DFT results

Q: What does r2SCAN+rVV10 give for Cs2Li4SbAs in No. 25?
A: The n-type DOS effective mass is 0.29 m_0, the effective conduction band density of states (300 K) is 3.8e+18 cm⁻³, the splitting between the lowest and second-lowest conduction bands is 0.44 eV, the hole mass is 0.51 m_0, the density of states effective mass of holes is 1.2 m_0 and the 300 K effective density of valence-band states NV is 3.3e+19 cm⁻³.

Task: estimate the r2SCAN+U result for Co2P2O7·2H2O in P21/c.
Answer: n-type DOS effective mass 22 m_0, effective conduction band density of states (300 K) 2.6e+21 cm⁻³, ΔE to next CB (same spin) 0.00 eV, density of states effective mass of holes 17 m_0, 300 K effective density of valence-band states NV 1.7e+21 cm⁻³ and E(VB) − E(VB−1) in the spin channel of the valence-band maximum 0.00 eV

Task: estimate the r2SCAN+rVV10 result for Sc2CBr2 in No. 164.
Answer: n-type DOS effective mass 2.1 m_0, effective conduction band density of states (300 K) 7.9e+19 cm⁻³, splitting between the lowest and second-lowest conduction bands 2.87 eV, hole mass 1.1 m_0, density of states effective mass of holes 2.4 m_0 and 300 K effective density of valence-band states NV 9.3e+19 cm⁻³

Q: What does r²SCAN give for lead iodide hydroxide in No. 62?
A: The n-type DOS effective mass is 1.3 m_0, the effective conduction band density of states (300 K) is 3.7e+19 cm⁻³, the splitting between the lowest and second-lowest conduction bands is 0.00 eV, the hole mass is 1.3 m_0, the density of states effective mass of holes is 2.7 m_0 and the 300 K effective density of valence-band states NV is 1.1e+20 cm⁻³.

Q: What does r²SCAN give for Fr2AmF8 in No. 139?
A: The n-type DOS effective mass is 6.6 m_0, the effective conduction band density of states (300 K) is 4.2e+20 cm⁻³, the ΔE to next CB (same spin) is 0.00 eV, the separation between Ec↑ and Ec↓ is 1.46 eV, the hole mass is 14 m_0 and the density of states effective mass of holes is 7.8 m_0.

Task: estimate the r2SCAN+U result for YbFeTeO6 in P-31c.
Answer: n-type DOS effective mass 6.7 m_0, effective conduction band density of states (300 K) 4.4e+20 cm⁻³, ΔE to next CB (same spin) 0.00 eV, separation between Ec↑ and Ec↓ 1.90 eV, hole mass 2.9 m_0 and density of states effective mass of holes 3.7 m_0

Q: What does r²SCAN give for Na4U3NpN8 in No. 166?
A: The n-type DOS effective mass is 11 m_0, the effective conduction band density of states (300 K) is 9.1e+20 cm⁻³, the ΔE to next CB (same spin) is 0.19 eV, the separation between Ec↑ and Ec↓ is 0.16 eV, the hole mass is 8.0 m_0 and the density of states effective mass of holes is 6.3 m_0.

Task: estimate the r2SCAN+rVV10 result for TlHg5Cl11 in No. 12.
Answer: n-type DOS effective mass 0.71 m_0, effective conduction band density of states (300 K) 1.5e+19 cm⁻³, splitting between the lowest and second-lowest conduction bands 0.91 eV, hole mass 1.1 m_0, density of states effective mass of holes 5.0 m_0 and 300 K effective density of valence-band states NV 2.8e+20 cm⁻³

Task: estimate the r²SCAN result for GaCr5S8 in Cm.
Answer: n-type DOS effective mass 4.5 m_0, effective conduction band density of states (300 K) 2.4e+20 cm⁻³, ΔE to next CB (same spin) 0.07 eV, separation between Ec↑ and Ec↓ 0.01 eV, hole mass 2.4 m_0 and density of states effective mass of holes 2.4 m_0

Q: What does r2SCAN+rVV10 give for C9H16B9CoP2 in No. 2?
A: The n-type DOS effective mass is 4.2 m_0, the effective conduction band density of states (300 K) is 2.1e+20 cm⁻³, the splitting between the lowest and second-lowest conduction bands is 0.07 eV, the hole mass is 8.8 m_0, the density of states effective mass of holes is 6.9 m_0 and the 300 K effective density of valence-band states NV is 4.5e+20 cm⁻³.

Q: What does r2SCAN+rVV10 give for RbAgRuBr6 in C2?
A: The n-type DOS effective mass is 9.5 m_0, the effective conduction band density of states (300 K) is 7.3e+20 cm⁻³, the ΔE to next CB (same spin) is 0.00 eV, the hole mass is 4.7 m_0, the density of states effective mass of holes is 6.2 m_0 and the 300 K effective density of valence-band states NV is 3.9e+20 cm⁻³.

Q: What does r2SCAN+rVV10 give for C2H3AgN4 in No. 15?
A: The n-type DOS effective mass is 1.8 m_0, the effective conduction band density of states (300 K) is 6e+19 cm⁻³, the splitting between the lowest and second-lowest conduction bands is 0.58 eV, the hole mass is 2.9 m_0, the density of states effective mass of holes is 6.9 m_0 and the 300 K effective density of valence-band states NV is 4.6e+20 cm⁻³.

Task: estimate the r2SCAN+rVV10 result for C30H24N4 in P-1.
Answer: n-type DOS effective mass 7.0 m_0, effective conduction band density of states (300 K) 4.7e+20 cm⁻³, splitting between the lowest and second-lowest conduction bands 1.92 eV, hole mass 29 m_0, density of states effective mass of holes 12 m_0 and 300 K effective density of valence-band states NV 9.9e+20 cm⁻³

Task: estimate the r2SCAN+rVV10 result for CsIrHBr6 in No. 1.
Answer: n-type DOS effective mass 11 m_0, effective conduction band density of states (300 K) 9.4e+20 cm⁻³, ΔE to next CB (same spin) 1.75 eV, hole mass 4.3 m_0, density of states effective mass of holes 3.4 m_0 and 300 K effective density of valence-band states NV 1.6e+20 cm⁻³

Task: estimate the r2SCAN+rVV10 result for C11H14ClN3O2S in No. 2.
Answer: n-type DOS effective mass 10 m_0, effective conduction band density of states (300 K) 8.2e+20 cm⁻³, splitting between the lowest and second-lowest conduction bands 0.10 eV, hole mass 4.6 m_0, density of states effective mass of holes 4.4 m_0 and 300 K effective density of valence-band states NV 2.3e+20 cm⁻³

Q: What does r²SCAN give for Ba2La2O5 in No. 62?
A: The n-type DOS effective mass is 0.58 m_0, the effective conduction band density of states (300 K) is 1.1e+19 cm⁻³, the splitting between the lowest and second-lowest conduction bands is 0.17 eV, the hole mass is 1.2 m_0, the density of states effective mass of holes is 12 m_0 and the 300 K effective density of valence-band states NV is 1.1e+21 cm⁻³.

Task: estimate the r²SCAN result for TbCuB5O10 in No. 72.
Answer: n-type DOS effective mass 17 m_0, effective conduction band density of states (300 K) 1.8e+21 cm⁻³, ΔE to next CB (same spin) 0.00 eV, separation between Ec↑ and Ec↓ 3.19 eV, hole mass 8.0 m_0 and density of states effective mass of holes 4.3 m_0

Q: What does r2SCAN+rVV10 give for ordered Ba0.2Ca0.8Te in No. 12?
A: The n-type DOS effective mass is 0.74 m_0, the effective conduction band density of states (300 K) is 1.6e+19 cm⁻³, the splitting between the lowest and second-lowest conduction bands is 0.95 eV, the hole mass is 0.63 m_0, the density of states effective mass of holes is 0.94 m_0 and the 300 K effective density of valence-band states NV is 2.3e+19 cm⁻³.

Task: estimate the r2SCAN+rVV10 result for NaLiBa2Cl6 in No. 14.
Answer: n-type DOS effective mass 5.0 m_0, effective conduction band density of states (300 K) 2.8e+20 cm⁻³, splitting between the lowest and second-lowest conduction bands 0.00 eV, hole mass 3.1 m_0, density of states effective mass of holes 3.0 m_0 and 300 K effective density of valence-band states NV 1.3e+20 cm⁻³

Q: What does r2SCAN+rVV10 give for AgAl5Te8 in No. 216?
A: The n-type DOS effective mass is 0.10 m_0, the effective conduction band density of states (300 K) is 8e+17 cm⁻³, the splitting between the lowest and second-lowest conduction bands is 0.27 eV, the hole mass is 0.55 m_0, the density of states effective mass of holes is 3.6 m_0 and the 300 K effective density of valence-band states NV is 1.7e+20 cm⁻³.

Q: What does r²SCAN give for AlTiVO6 in No. 102?
A: The n-type DOS effective mass is 7.8 m_0, the effective conduction band density of states (300 K) is 5.4e+20 cm⁻³, the splitting between the lowest and second-lowest conduction bands is 0.06 eV, the hole mass is 2.1 m_0, the density of states effective mass of holes is 2.3 m_0 and the 300 K effective density of valence-band states NV is 8.7e+19 cm⁻³.

Task: estimate the r2SCAN+rVV10 result for Cs4PoSe in No. 123.
Answer: n-type DOS effective mass 0.33 m_0, effective conduction band density of states (300 K) 4.7e+18 cm⁻³, splitting between the lowest and second-lowest conduction bands 0.64 eV, hole mass 3.2 m_0, density of states effective mass of holes 6.3 m_0 and 300 K effective density of valence-band states NV 4e+20 cm⁻³

Q: What does r²SCAN give for Mg2ZnO3 in No. 36?
A: The n-type DOS effective mass is 0.34 m_0, the effective conduction band density of states (300 K) is 5e+18 cm⁻³, the splitting between the lowest and second-lowest conduction bands is 4.43 eV, the hole mass is 3.8 m_0, the density of states effective mass of holes is 4.2 m_0 and the 300 K effective density of valence-band states NV is 2.1e+20 cm⁻³.

Q: What does r²SCAN give for FrTl2F7 in No. 65?
A: The n-type DOS effective mass is 0.40 m_0, the effective conduction band density of states (300 K) is 6.4e+18 cm⁻³, the splitting between the lowest and second-lowest conduction bands is 2.46 eV, the hole mass is 5.6 m_0, the density of states effective mass of holes is 12 m_0 and the 300 K effective density of valence-band states NV is 1e+21 cm⁻³.

Q: What does r²SCAN give for Na5YMo4O16 in No. 88?
A: The n-type DOS effective mass is 4.4 m_0, the effective conduction band density of states (300 K) is 2.3e+20 cm⁻³, the splitting between the lowest and second-lowest conduction bands is 0.02 eV, the hole mass is 12 m_0, the density of states effective mass of holes is 13 m_0 and the 300 K effective density of valence-band states NV is 1.1e+21 cm⁻³.

Task: estimate the r²SCAN result for Ga(SO4)F in No. 2.
Answer: n-type DOS effective mass 0.59 m_0, effective conduction band density of states (300 K) 1.1e+19 cm⁻³, splitting between the lowest and second-lowest conduction bands 2.15 eV, hole mass 4.8 m_0, density of states effective mass of holes 5.8 m_0 and 300 K effective density of valence-band states NV 3.5e+20 cm⁻³

Task: estimate the r2SCAN+rVV10 result for BaCu2SnSeS3 in P1.
Answer: n-type DOS effective mass 0.31 m_0, effective conduction band density of states (300 K) 4.3e+18 cm⁻³, splitting between the lowest and second-lowest conduction bands 0.91 eV, hole mass 1.2 m_0, density of states effective mass of holes 1.9 m_0 and 300 K effective density of valence-band states NV 6.8e+19 cm⁻³

Q: What does r²SCAN give for full-Heusler Fe2TiSi?
A: The n-type DOS effective mass is 8.6 m_0, the effective conduction band density of states (300 K) is 6.3e+20 cm⁻³, the splitting between the lowest and second-lowest conduction bands is 0.00 eV, the hole mass is 0.65 m_0, the density of states effective mass of holes is 1.2 m_0 and the 300 K effective density of valence-band states NV is 3.5e+19 cm⁻³.

Q: What does r²SCAN give for K2Cr2US6 in No. 12?
A: The n-type DOS effective mass is 1.5 m_0, the effective conduction band density of states (300 K) is 4.4e+19 cm⁻³, the ΔE to next CB (same spin) is 0.43 eV, the separation between Ec↑ and Ec↓ is 0.93 eV, the hole mass is 5.5 m_0 and the density of states effective mass of holes is 6.8 m_0.

Task: estimate the r²SCAN result for InAlP2 in P-4m2.
Answer: n-type DOS effective mass 0.78 m_0, effective conduction band density of states (300 K) 1.7e+19 cm⁻³, splitting between the lowest and second-lowest conduction bands 0.00 eV, hole mass 0.47 m_0, density of states effective mass of holes 1.1 m_0 and 300 K effective density of valence-band states NV 2.8e+19 cm⁻³

Task: estimate the r²SCAN result for KAg5F6 in No. 12.
Answer: n-type DOS effective mass 0.55 m_0, effective conduction band density of states (300 K) 1e+19 cm⁻³, splitting between the lowest and second-lowest conduction bands 4.19 eV, hole mass 2.7 m_0, density of states effective mass of holes 9.1 m_0 and 300 K effective density of valence-band states NV 6.9e+20 cm⁻³

Task: estimate the r²SCAN result for CdPdPt2O6 in No. 65.
Answer: n-type DOS effective mass 5.5 m_0, effective conduction band density of states (300 K) 3.2e+20 cm⁻³, splitting between the lowest and second-lowest conduction bands 0.29 eV, hole mass 1.3 m_0, density of states effective mass of holes 1.4 m_0 and 300 K effective density of valence-band states NV 4.2e+19 cm⁻³